Calculated properties

We ran PBE on K2CuClBr2 (P3m1) and found that its cell volume is 173.6 Å³ and its number of formula units Z is 1.